When MoSb₄O₁₂ (I4/mmm) is calculated with r²SCAN+U, the energy above hull is 72 meV/atom, the density is 6.02 g/cm³ and the formation energy with spin-orbit coupling is -1.555 eV/atom.

We ran DFT-r2SCAN on SrIr₃Si₂ (P6/mmm) and found that its interband ε2 (0.5 eV) is 41, its interband ε2 (0.75 eV) is 22, its interband ε2 (1 eV) is 26, its interband ε2 (1.25 eV) is 20, its interband ε2 (1.5 eV) is 13 and its interband ε2 (2 eV) is 9.6.

We ran DFT-HSE06 on an Ag self-interstitial in CsAgO (I4/mmm) and found that its transition level above valence band (+1/0) is 0.72 eV, its transition level below conduction band (+1/0) is 2.03 eV, its transition level above valence band (0/-1) is 2.08 eV and its transition level below conduction band (0/-1) is 0.67 eV.

When NiIr (P4/mmm) is calculated with DFT-r2SCAN, the permittivity at 633 nm (ε1) is -28 and the permittivity at 633 nm (ε2) is 30.

We ran r²SCAN with HSE06 band edges on IrGe/6H-SiC(0001̄) (remark: this method failed its lab check) and found that its electron barrier is 1.03 eV and its hole barrier is 1.88 eV.

When Th2S3 (Pnma) is calculated with DFT-r2SCAN, the elastic constant (C44) is 68.2 GPa, the elastic constant (C55) is 44.1 GPa and the elastic constant (C66) is 58.1 GPa.

When rubidium dititanate (C2/m) is calculated with DFT-r2SCAN, the mean Bader basin volume (Rb) is 25.4 Å³, the mean Bader basin volume (Ti) is 7.8 Å³ and the mean Bader basin volume (O) is 16.5 Å³.

When Ti₆O₂N (P3̄1m) is calculated with DFT-r2SCAN, the resistivity at 300 K of a square wire 8 nm wide in r2SCAN, with any correction for spin-orbit coupling is 93.8 μΩ cm, the Drude lifetime of the electrons at 300 K in r2SCAN, with any correction for spin-orbit coupling is 7.4 fs, the phonon-limited resistivity at 77 K by Ziman's formula in r2SCAN, with any correction for spin-orbit coupling is 7.37 μΩ cm, the plasma energy in r2SCAN, with any correction for spin-orbit coupling is 2.75 eV, the rise of the phonon-limited resistivity with temperature at 300 K is 0.417 % per K and the ratio of the highest to the lowest resistivity by direction in r2SCAN, with any correction for spin-orbit coupling is 1.16.

We ran r²SCAN+rVV10 on amorphous B₅₈C₈N₂₉H₅ (2.771 g/cc) (remark: a learned potential made the glass) and found that its pressure is 6.7 GPa.

When Ni₂W(CN)₈ (I4/mcm) (at T = 300 K) is calculated with DFT-r2SCAN, the isochoric heat capacity is 1.42 MJ/(m³ K).

When Cs2LiTlCl6 (Fm-3m) is calculated with r²SCAN+D4, the static dielectric constant is 12.8.

When ordered Bi₂Te₂.₅Se₀.₅ (C2/m) is calculated with r²SCAN+rVV10, the permittivity at 633 nm (ε1) is 11 and the permittivity at 633 nm (ε2) is 23.